crystal & space group & functional & result \\
\hline
cubic ReO3 & Pm-3m & rev-vdW-DF2 & conventional cell volume 54.21 Å³; number of atoms in the cell 4; volume per atom 13.55 Å³ \\
MgGeO3 & C2/m & rigid-ion Morse (force field) & conventional cell volume (Z = 4) 214.1 Å³ \\
In$_{3}$Au$_{2}$Ba & C2/m & r²SCAN & conventional cell volume (Z = 6) 930.6 Å³ \\
TaTiV2Si8 & C222 & PBE & conventional cell volume (24 atoms) 327.4 Å³ \\
ZnP4 & P41212 & r²SCAN+rVV10 & conventional cell volume 361.8 Å³; number of atoms in the cell 20 \\
dimolybdenum phosphide & I4/mcm & SG4 & conventional cell volume 165.4 Å³; number of formula units Z 4; volume per atom 13.78 Å³ \\
La$_{6}$AsS$_{5}$ & C2/m & PBEsol & conventional cell volume (Z = 2) 602.9 Å³; volume per atom 25.12 Å³ \\
Rh2Co3 & R-3m & PBEsol & conventional cell volume (hexagonal axes, 15 atoms) 179.1 Å³ \\